{"compound": "Na2ScPuS4", "space_group": "P2/m", "method": "DFT-r2SCAN", "mean Bader basin volume (Na) [Å³]": 9.3, "mean Bader basin volume (Sc) [Å³]": 10.5, "mean Bader basin volume (Pu) [Å³]": 19.9, "mean Bader basin volume (S) [Å³]": 31.8}
{"compound": "BaCmCl5", "space_group": "C2/c", "method": "r2SCAN+rVV10", "mean Bader basin volume (Ba) [Å³]": 26.0, "mean Bader basin volume (Cm) [Å³]": 18.3, "mean Bader basin volume (Cl) [Å³]": 27.6}
{"compound": "LiRuF5", "space_group": "C2/c", "method": "DFT-r2SCAN", "mean Bader basin volume (Li) [Å³]": 3.2, "mean Bader basin volume (Ru) [Å³]": 10.7, "mean Bader basin volume (F) [Å³]": 15.1}
{"compound": "F8NiY2", "space_group": "C2/m", "method": "r2SCAN+U", "mean Bader basin volume (Y) [Å³]": 11.9, "mean Bader basin volume (Ni) [Å³]": 8.6, "mean Bader basin volume (F) [Å³]": 13.8}
{"compound": "CuSc2Zn5", "space_group": "Cmcm", "method": "DFT-r2SCAN", "mean Bader basin volume (Sc) [Å³]": 12.3, "mean Bader basin volume (Cu) [Å³]": 21.2, "mean Bader basin volume (Zn) [Å³]": 17.2}
{"compound": "GaIr2PdSc4", "space_group": "R-3m", "method": "DFT-r2SCAN", "mean Bader basin volume (Sc) [Å³]": 10.3, "mean Bader basin volume (Ir) [Å³]": 27.9, "mean Bader basin volume (Pd) [Å³]": 21.9, "mean Bader basin volume (Ga) [Å³]": 20.3}
{"compound": "Ba2Bi2SY2", "space_group": "I4/mmm", "method": "r2SCAN+rVV10", "mean Bader basin volume (Ba) [Å³]": 33.4, "mean Bader basin volume (Y) [Å³]": 17.7, "mean Bader basin volume (Bi) [Å³]": 56.2, "mean Bader basin volume (S) [Å³]": 26.2}
{"compound": "CuPd5Ti2", "space_group": "I4/mmm", "method": "DFT-r2SCAN", "mean Bader basin volume (Ti) [Å³]": 9.7, "mean Bader basin volume (Pd) [Å³]": 16.8, "mean Bader basin volume (Cu) [Å³]": 12.8}
{"compound": "CoMn2N8Sr8", "space_group": "C2/m", "method": "DFT-r2SCAN", "mean Bader basin volume (Sr) [Å³]": 18.9, "mean Bader basin volume (Co) [Å³]": 27.9, "mean Bader basin volume (Mn) [Å³]": 14.8, "mean Bader basin volume (N) [Å³]": 18.4}
{"compound": "Ga2NiRh4Y", "space_group": "P4/mmm", "method": "DFT-r2SCAN", "mean Bader basin volume (Y) [Å³]": 12.4, "mean Bader basin volume (Ni) [Å³]": 10.8, "mean Bader basin volume (Rh) [Å³]": 17.2, "mean Bader basin volume (Ga) [Å³]": 12.6}
{"compound": "Cl12Fr4MnSb2", "space_group": "R-3m", "method": "r2SCAN+U+rVV10", "mean Bader basin volume (Fr) [Å³]": 41.4, "mean Bader basin volume (Mn) [Å³]": 11.1, "mean Bader basin volume (Sb) [Å³]": 18.6, "mean Bader basin volume (Cl) [Å³]": 31.9}
{"compound": "Sc7Pt3", "space_group": "P63mc", "method": "DFT-r2SCAN", "mean Bader basin volume (Sc) [Å³]": 15.0, "mean Bader basin volume (Pt) [Å³]": 37.0}
{"compound": "BrHITl", "space_group": "R3m", "method": "r2SCAN+rVV10", "mean Bader basin volume (Tl) [Å³]": 34.7, "mean Bader basin volume (H) [Å³]": 4.8, "mean Bader basin volume (I) [Å³]": 53.9, "mean Bader basin volume (Br) [Å³]": 40.7}
{"compound": "AuBa2CuN", "space_group": "P4/mmm", "method": "r2SCAN+rVV10", "mean Bader basin volume (Ba) [Å³]": 25.8, "mean Bader basin volume (Cu) [Å³]": 18.4, "mean Bader basin volume (Au) [Å³]": 34.3, "mean Bader basin volume (N) [Å³]": 15.1}
{"compound": "AuGa2In", "space_group": "P21/m", "method": "DFT-r2SCAN", "mean Bader basin volume (Au) [Å³]": 23.9, "mean Bader basin volume (In) [Å³]": 20.5, "mean Bader basin volume (Ga) [Å³]": 17.6}
{"compound": "LaZn13", "space_group": "Fm-3c", "method": "DFT-r2SCAN", "mean Bader basin volume (La) [Å³]": 23.7, "mean Bader basin volume (Zn) [Å³]": 15.0}
{"compound": "Rb-struvite (RbMgPO4·6H2O)", "method": "r2SCAN+rVV10", "mean Bader basin volume (Rb) [Å³]": 28.5, "mean Bader basin volume (Mg) [Å³]": 4.6, "mean Bader basin volume (H) [Å³]": 1.5, "mean Bader basin volume (P) [Å³]": 2.8, "mean Bader basin volume (O) [Å³]": 17.5}
{"compound": "PdTa6V", "space_group": "I4/mmm", "method": "DFT-r2SCAN", "mean Bader basin volume (Ta) [Å³]": 17.3, "mean Bader basin volume (V) [Å³]": 13.0, "mean Bader basin volume (Pd) [Å³]": 19.7}
{"compound": "AuInSe2", "space_group": "I-42m", "method": "r2SCAN+rVV10", "mean Bader basin volume (Au) [Å³]": 27.9, "mean Bader basin volume (In) [Å³]": 19.2, "mean Bader basin volume (Se) [Å³]": 31.9}
{"compound": "MoSi2Ta2", "space_group": "P4/mbm", "method": "DFT-r2SCAN", "mean Bader basin volume (Ta) [Å³]": 14.3, "mean Bader basin volume (Mo) [Å³]": 16.7, "mean Bader basin volume (Si) [Å³]": 15.3}
{"compound": "NaTl2BiF6", "space_group": "P21/c", "method": "DFT-r2SCAN", "mean Bader basin volume (Na) [Å³]": 7.9, "mean Bader basin volume (Tl) [Å³]": 29.0, "mean Bader basin volume (Bi) [Å³]": 16.8, "mean Bader basin volume (F) [Å³]": 16.0}
{"compound": "AlCo6Ti", "space_group": "P4/mmm", "method": "DFT-r2SCAN", "mean Bader basin volume (Ti) [Å³]": 8.9, "mean Bader basin volume (Co) [Å³]": 13.0, "mean Bader basin volume (Al) [Å³]": 5.4}
{"compound": "SrAgSn2", "space_group": "Cmcm", "method": "DFT-r2SCAN", "mean Bader basin volume (Sr) [Å³]": 21.3, "mean Bader basin volume (Ag) [Å³]": 25.1, "mean Bader basin volume (Sn) [Å³]": 32.6}
{"compound": "ordered Mg0.25Hg0.75Br2", "space_group": "R-3m", "method": "r2SCAN+rVV10", "mean Bader basin volume (Mg) [Å³]": 6.1, "mean Bader basin volume (Hg) [Å³]": 20.7, "mean Bader basin volume (Br) [Å³]": 34.6}
{"compound": "C13H10O5", "space_group": "P-1", "method": "r2SCAN+rVV10", "mean Bader basin volume (C) [Å³]": 9.3, "mean Bader basin volume (H) [Å³]": 5.9, "mean Bader basin volume (O) [Å³]": 17.1}
{"compound": "Ti2PdAu2", "space_group": "Cmcm", "method": "DFT-r2SCAN", "mean Bader basin volume (Ti) [Å³]": 10.7, "mean Bader basin volume (Pd) [Å³]": 20.2, "mean Bader basin volume (Au) [Å³]": 20.3}
{"compound": "CsTlPbBi2", "space_group": "I-4m2", "method": "r2SCAN+rVV10", "mean Bader basin volume (Cs) [Å³]": 40.2, "mean Bader basin volume (Tl) [Å³]": 34.6, "mean Bader basin volume (Pb) [Å³]": 35.9, "mean Bader basin volume (Bi) [Å³]": 42.4}
{"compound": "C2Fe17Y2", "space_group": "C2/m", "method": "DFT-r2SCAN", "mean Bader basin volume (Y) [Å³]": 14.3, "mean Bader basin volume (Fe) [Å³]": 12.9, "mean Bader basin volume (C) [Å³]": 10.7}
{"compound": "Au2Sn7Sr3", "space_group": "P2/m", "method": "DFT-r2SCAN", "mean Bader basin volume (Sr) [Å³]": 20.5, "mean Bader basin volume (Au) [Å³]": 29.3, "mean Bader basin volume (Sn) [Å³]": 31.1}
{"compound": "CrCuGa2Ir4", "space_group": "P4/mmm", "method": "DFT-r2SCAN", "mean Bader basin volume (Cr) [Å³]": 8.8, "mean Bader basin volume (Ir) [Å³]": 17.5, "mean Bader basin volume (Cu) [Å³]": 9.7, "mean Bader basin volume (Ga) [Å³]": 9.7}
{"compound": "FeGeK2Te4", "space_group": "I-42m", "method": "r2SCAN+rVV10", "mean Bader basin volume (K) [Å³]": 21.2, "mean Bader basin volume (Fe) [Å³]": 16.0, "mean Bader basin volume (Ge) [Å³]": 20.1, "mean Bader basin volume (Te) [Å³]": 43.6}
{"compound": "K(H3PO4)(H2PO4)", "space_group": "P21/c", "method": "DFT-r2SCAN", "mean Bader basin volume (K) [Å³]": 20.4, "mean Bader basin volume (H) [Å³]": 1.3, "mean Bader basin volume (P) [Å³]": 2.8, "mean Bader basin volume (O) [Å³]": 18.1}